DFT results

formula	space group	functional	result
BaSrCrBiSe6	F-43m	PBE	unit-cell volume 1165 Å³; number of atoms in the cell 40
Heusler Co2FeSi	-	MACE-MPA-0 (a learned potential that was trained on PBE), at its own relaxed structure and not DFT's	unit-cell volume 177.0 Å³; number of formula units Z 4
CaCu3Zn2	Cmcm	r2SCAN	unit-cell volume (24 atoms) 394.3 Å³
RhCu5	P4/mmm	SG4	unit-cell volume 70.96 Å³; number of atoms in the cell 6
Pb2HfZrO6	R3m	MACE-MPA-0 (machine-learned potential)	unit-cell volume (hexagonal axes, 30 atoms) 449.8 Å³
W5Re2Ge2	I4/mmm	r2SCAN	unit-cell volume 275.8 Å³; number of atoms in the cell 18
Ga3Si2P3	R3m	r2SCAN	unit-cell volume (hexagonal axes) 485.8 Å³; number of formula units Z 3; volume per atom 20.24 Å³
NaIF	I4/mmm	HSE06	unit-cell volume 294.3 Å³; number of formula units Z 4